First-principles data

formula & symmetry & system & method & mean IS (vs. metallic Ir) [mm/s] \\
\hline
tetragonal As₄Ca₂Ir₃Rh & P4̄m2, No. 115 & Ir-193 Moessbauer spectrometry & r2SCAN & -0.10 \\
Ru3Ir5 & I-4m2 & 193Ir Mössbauer spectrum & r2SCAN & 0.57 \\
monoclinic GeIr₂SnTa₂ & Pm, No. 6 & Ir-193 Moessbauer spectrometry & r2SCAN & 1.22 \\
tetragonal Ge₂Ir₂Sm & P4/nmm, No. 129 & Ir-193 Moessbauer spectrometry & r2SCAN & 0.13 \\